First-principles data

DFT-r2SCAN predicts that La3Ru (space group Pnma) has a superconducting gap parameter Δ of 1.0 meV, a relative width of the superconducting gap distribution of 34 %, a London length λ_L of 160 nm, a superconducting coherence length of 18 nm, an electronic heat capacity coefficient renormalised by electron-phonon coupling of 21 mJ/(K² mol of formula units) and an electronic density of states N(E_F) for both spin directions of 1.04 per eV per atom.
PBEsol+SOC predicts that Ti2Ta2In (space group I4/mmm) has a superconducting gap parameter Δ of 0.18 meV, a relative width of the superconducting gap distribution of 60 %, a London length λ_L of 55 nm, a superconducting coherence length of 280 nm, an electronic heat capacity coefficient renormalised by electron-phonon coupling of 17 mJ/(K² mol of formula units) and an electronic density of states N(E_F) for both spin directions of 0.94 per eV per atom.
DFT-r2SCAN gives ThTc2 (space group P6_3/mmc) a superconducting gap parameter Δ of 0.40 meV, a relative width of the superconducting gap distribution of 36 %, a London length λ_L of 69 nm, a superconducting coherence length of 120 nm, an electronic heat capacity coefficient renormalised by electron-phonon coupling of 8.6 mJ/(K² mol of formula units) and an electronic density of states N(E_F) for both spin directions of 0.70 per eV per atom.
PBEsol+SOC gives MgPt3 (space group Pm-3m) a superconducting gap parameter Δ of 0.15 meV, a relative width of the superconducting gap distribution of 39 %, a London length λ_L of 44 nm, a superconducting coherence length of 380 nm, an electronic heat capacity coefficient renormalised by electron-phonon coupling of 15 mJ/(K² mol of formula units) and an electronic density of states N(E_F) for both spin directions of 1.08 per eV per atom.
DFT-r2SCAN gives YPdZn (space group Pnma) a superconducting gap parameter Δ of 0.021 meV, a London length λ_L of 56 nm, a superconducting coherence length of 3800 nm, an electronic heat capacity coefficient renormalised by electron-phonon coupling of 4.6 mJ/(K² mol of formula units), an electronic density of states N(E_F) for both spin directions of 0.47 per eV per atom and a Drude plasma frequency of 4.1 eV.
PBEsol+SOC gives Pt6CuGa (space group Fm-3m) a superconducting gap parameter Δ of 0.31 meV, a relative width of the superconducting gap distribution of 39 %, a London length λ_L of 61 nm, a superconducting coherence length of 120 nm, an electronic heat capacity coefficient renormalised by electron-phonon coupling of 35 mJ/(K² mol of formula units) and an electronic density of states N(E_F) for both spin directions of 1.14 per eV per atom.
PBEsol+SOC predicts that ScRhSb (space group F-43m) has a superconducting gap parameter Δ of 0.079 meV, a London length λ_L of 56 nm, a superconducting coherence length of 720 nm, an electronic heat capacity coefficient renormalised by electron-phonon coupling of 9.3 mJ/(K² mol of formula units), an electronic density of states N(E_F) for both spin directions of 0.92 per eV per atom and a Drude plasma frequency of 4.2 eV.
DFT-r2SCAN predicts that LaPd2Ga3 (space group P6/mmm) has a superconducting gap parameter Δ of 0.18 meV, a relative width of the superconducting gap distribution of 98 %, a London length λ_L of 43 nm, a superconducting coherence length of 590 nm, an electronic heat capacity coefficient renormalised by electron-phonon coupling of 8.1 mJ/(K² mol of formula units) and an electronic density of states N(E_F) for both spin directions of 0.37 per eV per atom.